First-principles data

CdZnMg₂Li₄As₄ (space group I4̄2m) | HSE06 | unit cell volume: 462.0 Å³ | number of formula units Z: 2
intermetallic Nb₂MoNi (space group P4/mmm) | AM05 | unit-cell volume: 61.11 Å³ | number of formula units Z: 1 | volume per atom: 15.28 Å³
Na₂VMoO₄ (sodium vanadium molybdenum oxide) (space group C2/m) | PBEsol (remark: doubtful) | cell volume: 161.9 Å³ | number of formula units Z: 2
fluorite-type nickel disilicide | PBE | unit cell volume: 163.2 Å³ | number of formula units Z: 4 | volume per atom: 13.60 Å³